First-principles data

Au₅Zn₄Al (No. 123)
functional: DFT-PBEsol
heat of formation: -0.25 eV per atom

Rb₄AmO₄ (No. 12)
functional: DFT-r2SCAN
heat of formation: -1.84 eV per atom